Calculated properties

r²SCAN predicts that TiTaMnFe (space group No. 216) has an E_form of -0.16 eV per atom.
HSE06+D3(BJ) gives Hf2TiS4Se2 (space group No. 8) an E_form of -1.66 eV per atom.
HSE06 predicts that ordered Zr0.75Ti0.25O2 (space group No. 206) has an E_form of -3.39 eV per atom.
r²SCAN predicts that Ta4C3 (space group No. 160) has an E_form of -0.66 eV per atom.
r²SCAN predicts that PaPuS4 (space group No. 123) has an E_form of -1.98 eV per atom.
PBEsol predicts that In5GaP6 (space group No. 156) has an E_form of -0.22 eV per atom.
r²SCAN gives Ag6Bi2SC4O16 (space group No. 203) an E_form of -0.91 eV per atom.
r²SCAN predicts that La3Cu2Li4 (space group C2/m) has an E_form of 0.02 eV per atom.
r²SCAN gives K5Nb(CN)8 (space group No. 82) an E_form of -0.33 eV per atom.
PBEsol predicts that PdAuCuSn2 (space group No. 156) has an E_form of -0.23 eV per atom.
r²SCAN predicts that Hf2TiWAl3 (space group No. 183) has an E_form of -0.38 eV per atom.
r2SCAN+rVV10 gives C10H13N5O4 (space group P21) an E_form of -0.30 eV per atom.
r²SCAN gives Ca2Te3O8 (space group No. 2) an E_form of -1.89 eV per atom.
HSE06 gives Pb3ZnSe4 (space group No. 166) an E_form of -0.55 eV per atom.
r2SCAN+U+rVV10 gives RbTl2VBr6 (space group R-3) an E_form of -1.17 eV per atom.
r²SCAN gives TiNbS (space group No. 129) an E_form of -1.03 eV per atom.
PET-OMat-S (machine-learned potential) predicts that AgAl3In2Se8 (space group P-4) has an E_form of -0.67 eV per atom.
r²SCAN gives RaPdO3 (space group No. 186) an E_form of -1.61 eV per atom.
r2SCAN+rVV10 gives Gd5Pb3 (space group No. 193) an E_form of -0.71 eV per atom.
revPBE+D3 gives Rh2Si (space group No. 62) an E_form of -0.85 eV per atom.
r²SCAN predicts that Cu2Sb-type MnAlGe (space group P4/nmm) has an E_form of -0.20 eV per atom.
SevenNet-0 (machine-learned potential) gives BAl2Sb2As (space group No. 156) an E_form of 0.16 eV per atom.
r²SCAN gives KNa2NiO2 (space group No. 139) an E_form of -1.22 eV per atom.
r²SCAN gives TmPt9Sn2 (space group No. 164) an E_form of -0.65 eV per atom.